Simulation summary

| Crystal | Symmetry | Functional | Result |
|---|---|---|---|
| AgBiP2Se6 | R-3 | r²SCAN+rVV10 | cell volume (hexagonal axes) 1540 Å³; number of atoms in the cell 60 |
| gold phosphide (AuP2) | P21/c, monoclinic | PBEsol | unit-cell volume (Z = 4) 221.9 Å³ |
| Cu-Ga compound Cu3Ga2 | C2/m, monoclinic | r2SCAN | unit cell volume (Z = 2) 128.1 Å³ |
| ordered Cs0.5Li0.5Zn6Al | Amm2, orthorhombic | r²SCAN+rVV10 | unit-cell volume (32 atoms) 570.9 Å³ |
| wurtzite CuI | - | AM05 | volume of the conventional unit cell 109.7 Å³; number of atoms in the cell 4; volume per atom 27.42 Å³ |
| MgFeF6 | C2 | r²SCAN+U | volume of the unit cell 210.7 Å³; number of formula units Z 2 |
| titanium vanadium antimonide (Ti6VSb) | Amm2, orthorhombic | r2SCAN | volume of the conventional unit cell 280.5 Å³; number of atoms in the cell 16; volume per atom 17.53 Å³ |
| Ta-Co-Al compound Ta2Co3Al | P4/mmm, tetragonal | PBEsol | cell volume V (6 atoms) 77.18 Å³ |
| Al3P2As | P3m1 | LDA | conventional cell volume (Z = 1) 125.0 Å³; volume per atom 20.83 Å³ |
| sodium lead sulfide (NaPb3S4) | Pm-3m, cubic | r2SCAN | unit cell volume 197.0 Å³; number of formula units Z 1 |
| BaGeS2 | Pm | PBEsol | unit cell volume 101.0 Å³; number of formula units Z 1; volume per atom 25.24 Å³ |
| thallium lanthanum oxide (TlLaO2) | R-3m, rhombohedral | r²SCANh | unit cell volume (hexagonal axes, 12 atoms) 231.0 Å³ |
| I4 S2 Se8 | P1, triclinic | r²SCAN+rVV10 | volume of the conventional unit cell 454.4 Å³; number of formula units Z 1 |
| CrRhPtPd | P4mm | r2SCAN | volume of the unit cell (4 atoms) 56.97 Å³ |
| scandium manganese silicide (Sc4Mn4Si7) | Fmmm, orthorhombic | PBE | unit cell volume 1760 Å³; number of atoms in the cell 120 |
| gallium chromium telluride (GaCr3Te8) | P-3m1, trigonal | r²SCAN+rVV10 | conventional cell volume 316.0 Å³; number of atoms in the cell 12 |